trigonal Y$_{3}$CuAu$_{2}$ (No. 164) / DFT-r2SCAN / width of hyperbolic range: 0.00 eV / mean interband ε2 from 800 to 2500 nm: 30
NiCu2Zn5 (I4/mmm) / DFT-r2SCAN / width of hyperbolic range: 0.00 eV / mean interband ε2 from 800 to 2500 nm: 15
monoclinic Y$_{6}$Ge$_{2}$SbSe$_{3}$ (No. 12) / r2SCAN+rVV10 / width of hyperbolic range: 0.00 eV / mean interband ε2 from 800 to 2500 nm: 4.4
monoclinic La$_{6}$BiP$_{2}$S$_{3}$ (No. 12) / r2SCAN+rVV10 / width of hyperbolic range: 0.00 eV / mean interband ε2 from 800 to 2500 nm: 5.0
orthorhombic Mg$_{6}$Ag$_{5}$ (No. 71) / DFT-r2SCAN / width of hyperbolic range: 0.00 eV / mean interband ε2 from 800 to 2500 nm: 35
Ba2LaPt4Sn3 (P-4m2) / DFT-r2SCAN / width of hyperbolic range: 0.00 eV / mean interband ε2 from 800 to 2500 nm: 28
YSc2MgRh4 (R-3m) / DFT-r2SCAN / width of hyperbolic range: 0.00 eV / mean interband ε2 from 800 to 2500 nm: 41
hexagonal BaPd$_{3}$Zn$_{2}$ (No. 191) / DFT-r2SCAN / width of hyperbolic range: 0.00 eV / mean interband ε2 from 800 to 2500 nm: 19